{"compound": "Ge2AsS2", "space_group": "C2/m", "system": "holes", "method": "r2SCAN with spin–orbit coupling", "remark": "The undoped crystal's own electrons and holes change the coefficient by 10 μV/K or more up to 10²¹ per cm³ at 300 K, up to 10²¹ at 600 K and up to 10²¹ at 900 K, and the second set's often at heavier doping and lower temperature too. Those values hang on the overlap, and on giving electrons and holes the same relaxation time. r2SCAN can close a real gap. HSE06 gives these bands no gap", "Seebeck coefficient at 900 K (doping 1e+18 per cm³) [μV/K]": 15, "Seebeck coefficient at 900 K (doping 1e+19 per cm³) [μV/K]": 15, "Seebeck coefficient at 900 K (doping 1e+20 per cm³) [μV/K]": 14}
{"compound": "NaGaO2", "space_group": "Pna21", "system": "electrons", "method": "HSE06 with spin–orbit coupling", "Seebeck coefficient at 900 K (doping 1e+18 per cm³) [μV/K]": -511, "Seebeck coefficient at 900 K (doping 1e+19 per cm³) [μV/K]": -315, "Seebeck coefficient at 900 K (doping 1e+20 per cm³) [μV/K]": -138}
{"compound": "LaAg3S3", "space_group": "R-3", "system": "electrons", "method": "r2SCAN with spin–orbit coupling", "Seebeck coefficient at 900 K (doping 1e+18 per cm³) [μV/K]": -483, "Seebeck coefficient at 900 K (doping 1e+19 per cm³) [μV/K]": -288, "Seebeck coefficient at 900 K (doping 1e+20 per cm³) [μV/K]": -121}
{"compound": "monoclinic Ge3As2P", "space_group": "C2/m", "system": "electron carriers", "method": "HSE06 with spin–orbit coupling", "Seebeck coefficient at 900 K (doping 1e+18 per cm³) [μV/K]": -610, "Seebeck coefficient at 900 K (doping 1e+19 per cm³) [μV/K]": -494, "Seebeck coefficient at 900 K (doping 1e+20 per cm³) [μV/K]": -302, "Seebeck coefficient at 900 K (doping 1e+21 per cm³) [μV/K]": -139}
{"compound": "Ca2MgBi2", "space_group": "Cmc21", "system": "holes", "method": "r2SCAN with spin–orbit coupling", "remark": "The undoped crystal's own electrons and holes change the coefficient by 10 μV/K or more up to 10¹⁸ per cm³ at 300 K, up to 10¹⁹ at 600 K and up to 10¹⁹ at 900 K, and the second set's often at heavier doping and lower temperature too. Those values, of which some even have their sign reversed, hang on the gap, and on giving electrons and holes the same relaxation time. r2SCAN usually makes a gap too narrow. HSE06 gives these bands a gap of 0.20 eV", "Seebeck coefficient at 900 K (doping 1e+18 per cm³) [μV/K]": -9, "Seebeck coefficient at 900 K (doping 1e+19 per cm³) [μV/K]": 77, "Seebeck coefficient at 900 K (doping 1e+20 per cm³) [μV/K]": 135}
{"compound": "orthorhombic PZT 60/40", "space_group": "Cmm2", "system": "hole-type charge carriers", "method": "r2SCAN with spin–orbit coupling", "Seebeck coefficient at 900 K (doping 1e+18 per cm³) [μV/K]": 641, "Seebeck coefficient at 900 K (doping 1e+19 per cm³) [μV/K]": 444, "Seebeck coefficient at 900 K (doping 1e+20 per cm³) [μV/K]": 251, "Seebeck coefficient at 900 K (doping 1e+21 per cm³) [μV/K]": 98}
{"compound": "YIrGe2", "space_group": "Immm", "system": "electrons", "method": "r2SCAN with spin–orbit coupling", "remark": "The undoped crystal's own electrons and holes change the coefficient by 10 μV/K or more up to 10²⁰ per cm³ at 300 K, up to 10²¹ at 600 K and up to 10²¹ at 900 K, and the second set's often at heavier doping and lower temperature too. Those values hang on the overlap, and on giving electrons and holes the same relaxation time. HSE06 gives these bands no gap", "Seebeck coefficient at 900 K (doping 1e+18 per cm³) [μV/K]": -11, "Seebeck coefficient at 900 K (doping 1e+19 per cm³) [μV/K]": -11, "Seebeck coefficient at 900 K (doping 1e+20 per cm³) [μV/K]": -11, "Seebeck coefficient at 900 K (doping 1e+21 per cm³) [μV/K]": -10}
{"compound": "tetragonal NbSiAs", "space_group": "P4/nmm", "system": "hole-type charge carriers", "method": "r2SCAN with spin–orbit coupling", "remark": "The undoped crystal's own electrons and holes change the coefficient by 10 μV/K or more up to 10²¹ per cm³ at 300 K, up to 10²¹ at 600 K and up to 10²¹ at 900 K, and the second set's often at heavier doping and lower temperature too. Those values, of which some even have their sign reversed, hang on the overlap, and on giving electrons and holes the same relaxation time. r2SCAN can close a real gap. HSE06 gives these bands no gap", "Seebeck coefficient at 900 K (doping 1e+18 per cm³) [μV/K]": -10, "Seebeck coefficient at 900 K (doping 1e+19 per cm³) [μV/K]": -10, "Seebeck coefficient at 900 K (doping 1e+20 per cm³) [μV/K]": -8, "Seebeck coefficient at 900 K (doping 1e+21 per cm³) [μV/K]": 13}
{"compound": "tetragonal CuIn3P2Te2", "space_group": "P-4m2", "system": "electron carriers", "method": "r2SCAN with spin–orbit coupling", "remark": "The undoped crystal's own electrons and holes change the coefficient by 10 μV/K or more up to 10¹⁸ per cm³ at 600 K and up to 10¹⁹ at 900 K, and the second set's often at heavier doping and lower temperature too. Those values hang on the gap, and on giving electrons and holes the same relaxation time. r2SCAN usually makes a gap too narrow. HSE06 gives these bands a gap of 0.66 eV", "Seebeck coefficient at 900 K (doping 1e+18 per cm³) [μV/K]": -144, "Seebeck coefficient at 900 K (doping 1e+19 per cm³) [μV/K]": -164, "Seebeck coefficient at 900 K (doping 1e+20 per cm³) [μV/K]": -135}
{"compound": "cubic Ru2ZrSi", "space_group": "Fm-3m", "system": "hole-type charge carriers", "method": "r2SCAN with spin–orbit coupling", "remark": "The undoped crystal's own electrons and holes change the coefficient by 10 μV/K or more up to 10¹⁹ per cm³ at 600 K and up to 10¹⁹ at 900 K, and the second set's often at heavier doping and lower temperature too. Those values hang on the gap, and on giving electrons and holes the same relaxation time. HSE06 gives these bands a gap of 0.89 eV", "Seebeck coefficient at 900 K (doping 1e+18 per cm³) [μV/K]": 128, "Seebeck coefficient at 900 K (doping 1e+19 per cm³) [μV/K]": 168, "Seebeck coefficient at 900 K (doping 1e+20 per cm³) [μV/K]": 152}
{"compound": "orthorhombic BaLaGaO4", "space_group": "P212121", "system": "electron carriers", "method": "r2SCAN with spin–orbit coupling", "Seebeck coefficient at 900 K (doping 1e+18 per cm³) [μV/K]": -706, "Seebeck coefficient at 900 K (doping 1e+19 per cm³) [μV/K]": -507, "Seebeck coefficient at 900 K (doping 1e+20 per cm³) [μV/K]": -311, "Seebeck coefficient at 900 K (doping 1e+21 per cm³) [μV/K]": -124}
{"compound": "tetragonal niobium oxytrichloride", "space_group": "P-421m", "system": "electron carriers", "method": "r2SCAN with spin–orbit coupling", "remark": "The electrons are so heavy that they may hop rather than move in bands, which the calculation assumes", "Seebeck coefficient at 900 K (doping 1e+18 per cm³) [μV/K]": -902, "Seebeck coefficient at 900 K (doping 1e+19 per cm³) [μV/K]": -705, "Seebeck coefficient at 900 K (doping 1e+20 per cm³) [μV/K]": -507, "Seebeck coefficient at 900 K (doping 1e+21 per cm³) [μV/K]": -310}